Calculated properties

According to GGA-PBEsol, CSb2Sc2Y2 [I4/mmm, No. 139] has a cell volume V of 305.7 Å³ and a number of formula units Z of 2. At the r²SCAN level, Ga6Hg5O14 [Cmc21, No. 36] shows a cell volume V of 1388 Å³ and a number of atoms in the cell of 100. At the WC level, CdPb3Se6Sn2 [Amm2, No. 38] shows a cell volume V of 651.2 Å³ and a number of atoms in the cell of 24. According to LAK, half-Heusler CoSbTi [F-43m, No. 216] has a cell volume V (12 atoms) of 208.0 Å³ and a volume per atom of 17.33 Å³. At the r²SCAN+rVV10 level, CuLi2P [P63/mmc, No. 194] shows a cell volume V of 105.8 Å³, a number of formula units Z of 2 and a volume per atom of 13.23 Å³. According to MACE-MPA-0 (machine-learned potential), Ge2Sb2Te5 [Cm, No. 8] has a cell volume V of 584.6 Å³ and a number of atoms in the cell of 18. At the optPBE-vdW level, Pt2B [Pnnm] shows a cell volume V (6 atoms) of 81.03 Å³. At the r²SCAN level, Ge3MnNi2 [Pnma, No. 62] shows a cell volume V (24 atoms) of 336.5 Å³ and a volume per atom of 14.02 Å³. At the SevenNet-l3i5 (machine-learned potential) level, CuTe [Fm-3m, No. 225] shows a cell volume V of 165.1 Å³, a number of formula units Z of 4 and a volume per atom of 20.63 Å³. According to r²SCAN+D3(BJ), Zr2SO3I4 [P1] has a cell volume V (Z = 1) of 278.6 Å³. According to r²SCAN, Rh2Si2Y [I4/mmm, No. 139] has a cell volume V of 162.3 Å³, a number of atoms in the cell of 10 and a volume per atom of 16.23 Å³. According to r²SCAN, Fe3Ni2 [I4/mmm, No. 139] has a cell volume V of 113.3 Å³ and a number of formula units Z of 2. At the MACE-MPA-0 (machine-learned potential) level, Pb4Se3Te [Cmmm, No. 65] shows a cell volume V of 505.0 Å³ and a number of formula units Z of 2. According to r²SCAN, Hf2Zr3Si5 [Cmcm] has a cell volume V (40 atoms) of 692.4 Å³. According to GGA-PBEsol, C4Ta3Zr5 [Cm, No. 8] has a cell volume V (24 atoms) of 371.2 Å³. According to GGA-PBEsol, AuCuPt2 [P4mm, No. 99] has a cell volume V (Z = 1) of 58.38 Å³ and a volume per atom of 14.60 Å³. At the PET-OMAD-S (machine-learned potential) level, Ca2GeRu4Si3Sr2 [I4mm, No. 107] shows a cell volume V of 499.8 Å³ and a number of formula units Z of 2. According to r²SCAN+rVV10, BrI2InPb [Cm, No. 8] has a cell volume V of 784.0 Å³ and a number of atoms in the cell of 20. At the PET-MAD-S 1.6 (machine-learned potential) level, Cd2HgS2Se [Imm2, No. 44] shows a cell volume V of 321.2 Å³, a number of formula units Z of 2 and a volume per atom of 26.77 Å³. At the GFN1-xTB (tight binding) level, NbS2Se6W3 [P3m1, No. 156] shows a cell volume V of 216.0 Å³ and a number of formula units Z of 1. At the GGA-PBEsol level, Au3NiPd2Sn6 [C2/m, No. 12] shows a cell volume V (Z = 2) of 488.3 Å³ and a volume per atom of 20.35 Å³. According to r²SCAN, Zn4OS3 [P-43m] has a cell volume V of 138.8 Å³, a number of atoms in the cell of 8 and a volume per atom of 17.35 Å³. At the GGA-PBEsol level, AlBi4In4P [Imm2, No. 44] shows a cell volume V (20 atoms) of 671.8 Å³. According to r²SCAN, Ca2Ir2Li [C2/c, No. 15] has a cell volume V of 408.6 Å³, a number of formula units Z of 4 and a volume per atom of 20.43 Å³.